- TiGa2Al3 (P-4m2, tetragonal): r2SCAN+SOC unit cell volume (Z = 1) 99.65 Å³
- V3B4 (Immm, orthorhombic): DFT (r2SCAN) unit cell volume 118.1 Å³, number of formula units Z 2, volume per atom 8.436 Å³
- HfZrMoCo (P4mm, tetragonal): MACE-MPA-0 (machine-learned potential) volume of the unit cell (4 atoms) 69.20 Å³, volume per atom 17.30 Å³
- In (Cmcm): DFT-LDA unit cell volume (4 atoms) 98.03 Å³
- Lu2Ni6Zn11 (R32): DFT (r2SCAN) cell volume (hexagonal axes) 788.3 Å³, number of atoms in the cell 57
- Ga3AlP3Sb (P3m1, trigonal): MACE-MPA-0 (machine-learned potential) conventional cell volume (8 atoms) 184.7 Å³
- PbCdTe2 (R3m): DFT (PBEsol) volume of the unit cell (hexagonal axes) 475.8 Å³, number of atoms in the cell 12
- IrMoO4 (P2_1, monoclinic): DFT (r2SCAN) unit cell volume 131.0 Å³, number of atoms in the cell 12
- Ni2CuAl (P4/mmm, tetragonal): SCAN+rVV10 conventional cell volume 43.75 Å³, number of formula units Z 1, volume per atom 10.94 Å³
- Ni3Ti-type ZrPd3: DFT-LDA unit cell volume 244.0 Å³, number of atoms in the cell 16
- K3Ta2BiO9 (P-3m1, trigonal): r2SCAN+D3(BJ)-ATM unit cell volume 197.1 Å³, number of formula units Z 1
- TiTaSi4 (P2_1/m, monoclinic): WC cell volume (12 atoms) 173.1 Å³, volume per atom 14.42 Å³